Calculated properties

At the PET-OMat-S (machine-learned potential) level, R-Nb2O5 (space group C2/m) shows a conventional cell volume of 205.7 Å³, a number of formula units Z of 2 and a volume per atom of 14.69 Å³.
At the HSE06 level, NaPbTiBiO6 (space group No. 216) shows a unit-cell volume (Z = 4) of 512.8 Å³.
According to r2SCAN, NbTaN2 (niobium tantalum nitride) (space group No. 44) has a unit-cell volume of 86.70 Å³ and a number of atoms in the cell of 8.
At the r2SCAN level, intermetallic IrAl (space group No. 198) shows a unit cell volume of 112.0 Å³ and a number of formula units Z of 4.